Simulation summary

At the PBEsol level, NbMo₄Pt₂Al (P4̄m2, no. 115) shows a unit cell volume (Z = 1) of 123.4 Å³ and a volume per atom of 15.42 Å³.

According to r2SCAN+U, Na₃V(AsO₄)(CO₃) (P2₁/m, no. 11) has a unit cell volume (26 atoms) of 322.1 Å³.

At the r2SCAN+D4 level, CaCdOS (P63mc) shows a unit cell volume of 154.7 Å³ and a number of atoms in the cell of 8.

At the PET-OMAD-S (machine-learned potential) level, InGaN2 (Cm) shows a unit cell volume of 320.2 Å³ and a number of formula units Z of 6.

According to GFN1-xTB (tight binding), Ga₃Al₂P₅ (I4̄m2, no. 119) has a unit cell volume of 440.4 Å³, a number of atoms in the cell of 20 and a volume per atom of 22.02 Å³.

According to r2SCAN+U, NaAgMoCl₆ (P3̄1c, no. 163) has a unit cell volume of 438.8 Å³, a number of formula units Z of 2 and a volume per atom of 24.38 Å³.

At the Stillinger-Weber (force field) level, Hg₂SSe (P4̄m2, no. 115) shows a unit cell volume of 106.3 Å³, a number of atoms in the cell of 4 and a volume per atom of 26.58 Å³.

At the PBEsol level, Pb₄Zn₃Te₇ (R3m, no. 160) shows a unit cell volume (hexagonal axes) of 1195 Å³, a number of atoms in the cell of 42 and a volume per atom of 28.45 Å³.